First-principles data

GaOF [Pnma] was studied in optB86b-vdW, where its ρ_calc equals 5.00 g/cm^3 and its formation energy with respect to competing phases equals 22 meV/atom. Electrons in BaPtSi [P213] was studied in r2SCAN+SOC (remark: The undoped crystal's own electrons and holes change the coefficient by 10 μV/K or more up to 10²¹ per cm³ at 300 K, up to 10²¹ at 600 K and up to 10²¹ at 900 K, and the second set's often at heavier doping and lower temperature too. Those values, of which some even have their sign reversed, hang on the overlap, and on giving electrons and holes the same relaxation time. HSE06 gives these bands no gap), where its 300 K Seebeck coefficient when doped to 1e+18 carriers per cubic centimeter equals 5 μV/K, its 300 K Seebeck coefficient when doped to 1e+19 carriers per cubic centimeter equals 5 μV/K, its 300 K Seebeck coefficient when doped to 1e+20 carriers per cubic centimeter equals 5 μV/K and its 300 K Seebeck coefficient when doped to 1e+21 carriers per cubic centimeter equals 5 μV/K. Sn3Ge2Si3 [P3m1] was studied in SCAN+rVV10, where its enthalpy of formation equals 0.19 eV atom⁻¹. Sc5Ge2Te2 [Cmce] was studied in r2SCAN+rVV10, where its incompressibility equals 75 GPa.